DFT results

| formula | symmetry | theory | remark | total magnetic moment per formula unit [μB] |
|---|---|---|---|---|
| Cs2CuBi | Cmcm, No. 63 | PBE | - | 0.00 |
| Zr2Zn | I4/mmm, No. 139 | r2SCAN | - | 0.00 |
| FeBiO4 | I41md | SCAN+rVV10 | doubtful: a missing or small moment may come from starting with too little spin, or none; other calculations of this phase find no net moment | 3.13 |
| Ru2TlAs2 | I4/mmm, No. 139 | r2SCAN | - | 0.00 |
| ScFePtGa7 | I4mm | r2SCAN | - | 0.00 |
| CuNiPdO4 | Imma, No. 74 | r2SCAN | - | 1.00 |
| Bi4Mn3ScO12 | C2, No. 5 | HSE06 | the magnetic order is undecided | 12.0 |
| NaCo2F6 | P312 | r2SCAN+U | - | 0.00 |
| Zn2GeSiAs4 | I-4 | HSE06 | - | 0.00 |
| inverse Heusler Fe2CoGa | - | HSE06 | in its own antiferromagnetic order | 0.00 |
| In2Zr7N8 | P-6m2, No. 187 | r2SCAN | - | 0.00 |
| CoTiN | P4/nmm, No. 129 | PBEsol | the magnetic order is undecided | 1.57 |